{"compound": "trigonal Cr2Ti2V2O9", "space_group": "P-3c1, No. 165", "method": "HSE06", "unit cell volume (30 atoms) [Å³]": 300.0, "volume per atom [Å³]": 10.00}
{"compound": "tetragonal HgZnTe2", "space_group": "I-42d, No. 122", "method": "r2SCAN+rVV10", "volume of the conventional unit cell [Å³]": 498.4, "number of formula units Z": 4, "volume per atom [Å³]": 31.15}
{"compound": "WC-type TaN", "method": "GGA-PBEsol", "unit cell volume [Å³]": 21.30, "number of formula units Z": 1}
{"compound": "orthorhombic tridymite (SiO2)", "space_group": "C2221", "method": "SevenNet-0 (machine-learned potential)", "volume of the conventional unit cell [Å³]": 378.9, "number of atoms in the cell": 24}
{"compound": "Te-I", "method": "PBE+D3(BJ)", "unit cell volume (3 atoms) [Å³]": 95.29}
{"compound": "Pt3Cu", "space_group": "Cmmm", "method": "r2SCAN-L", "unit cell volume [Å³]": 118.8, "number of formula units Z": 2}
{"compound": "monoclinic Li2CaCeS4", "space_group": "P2/m, No. 10", "method": "r²SCAN", "cell volume [Å³]": 168.2, "number of atoms in the cell": 8, "volume per atom [Å³]": 21.03}
{"compound": "trigonal Sn2GeTe3", "space_group": "P-3m1, No. 164", "method": "GGA-PBE", "unit cell volume [Å³]": 188.3, "number of formula units Z": 1}
{"compound": "rhombohedral SrLa2TiO6", "space_group": "R-3, No. 148", "method": "r²SCAN", "unit-cell volume (hexagonal axes, Z = 3) [Å³]": 440.2}
{"compound": "rhombohedral In2GaAlAs4", "space_group": "R3m, No. 160", "method": "r²SCAN", "cell volume (hexagonal axes) [Å³]": 614.0, "number of atoms in the cell": 24, "volume per atom [Å³]": 25.59}
{"compound": "trigonal CoNiCu", "space_group": "P3m1, No. 156", "method": "EAM (force field)", "unit cell volume [Å³]": 33.78, "number of atoms in the cell": 3}
{"compound": "PdCrF6", "space_group": "P-1", "method": "r2SCAN+U+rVV10", "unit cell volume [Å³]": 93.04, "number of formula units Z": 1}
{"compound": "hexagonal diamond Si", "method": "GGA-PBEsol", "volume of the unit cell (4 atoms) [Å³]": 80.43}
{"compound": "Rb2CdF6", "space_group": "Fm-3m", "method": "GGA-PBEsol", "unit cell volume [Å³]": 637.9, "number of atoms in the cell": 36}
{"compound": "hexagonal CsY2TlTe4", "space_group": "P-6m2, No. 187", "method": "LDA", "conventional cell volume [Å³]": 274.6, "number of atoms in the cell": 8}
{"compound": "monoclinic Sr2Ag3In", "space_group": "Cm, No. 8", "method": "r2SCAN+rVV10", "volume of the unit cell (Z = 2) [Å³]": 311.9, "volume per atom [Å³]": 25.99}
{"compound": "orthorhombic Cu2ZnO2", "space_group": "P212121, No. 19", "method": "r2SCAN+rVV10", "volume of the conventional unit cell [Å³]": 248.8, "number of formula units Z": 4, "volume per atom [Å³]": 12.44}
{"compound": "tetragonal CaPtCuGe2", "space_group": "I-4m2, No. 119", "method": "MS-PBEl", "unit cell volume [Å³]": 182.9, "number of formula units Z": 2, "volume per atom [Å³]": 18.29}
{"compound": "CuGeSeTe", "space_group": "P4/mmm", "method": "PET-OMat-S (machine-learned potential)", "cell volume V (4 atoms) [Å³]": 86.24}
{"compound": "tetragonal KInCl4", "space_group": "I-4, No. 82", "method": "LDA", "unit cell volume [Å³]": 322.2, "number of formula units Z": 2}
{"compound": "orthorhombic InAl3AsSb3", "space_group": "Amm2, No. 38", "method": "r2SCAN+D3(BJ)", "conventional cell volume [Å³]": 459.8, "number of formula units Z": 2}
{"compound": "trigonal Ca3S2Te", "space_group": "P-3m1, No. 164", "method": "PET-OMat-S (machine-learned potential)", "unit cell volume [Å³]": 157.5, "number of atoms in the cell": 6}
{"compound": "tetragonal Rb2AgSbO4", "space_group": "P4/mmm, No. 123", "method": "r²SCAN", "cell volume V [Å³]": 133.0, "number of formula units Z": 1}
{"compound": "orthorhombic NaTlS3", "space_group": "Cmc21, No. 36", "method": "r2SCAN+rVV10", "unit-cell volume (Z = 4) [Å³]": 484.6}
{"compound": "TaSiO4", "space_group": "P1", "method": "r²SCAN", "cell volume V [Å³]": 499.0, "number of atoms in the cell": 36}
{"compound": "Sc4InAl", "space_group": "P-6m2", "method": "r²SCAN", "unit cell volume (6 atoms) [Å³]": 133.1}
{"compound": "In4Ga3AlN8", "space_group": "Pm", "method": "PET-MAD-S 1.6+D3(BJ) (machine-learned potential)", "unit cell volume [Å³]": 210.2, "number of formula units Z": 1}
{"compound": "orthorhombic Ca3Ag4Si3", "space_group": "Amm2, No. 38", "method": "r²SCAN", "unit cell volume (Z = 16) [Å³]": 3238, "volume per atom [Å³]": 20.24}
{"compound": "orthorhombic GaAlPSb", "space_group": "P2221, No. 17", "method": "GGA-PBEsol", "cell volume [Å³]": 194.2, "number of atoms in the cell": 8, "volume per atom [Å³]": 24.27}
{"compound": "trigonal ZnMnO2", "space_group": "P3m1, No. 156", "method": "HSE06", "volume of the conventional unit cell (4 atoms) [Å³]": 50.36, "volume per atom [Å³]": 12.59}
{"compound": "monoclinic Sr3CaMnO5", "space_group": "C2/m, No. 12", "method": "r2SCAN+U", "unit cell volume (40 atoms) [Å³]": 606.0, "volume per atom [Å³]": 15.15}
{"compound": "Sr4Pt2Cd6Al5Ga3", "space_group": "Fmm2", "method": "r²SCAN", "unit-cell volume [Å³]": 1832, "number of atoms in the cell": 80, "volume per atom [Å³]": 22.89}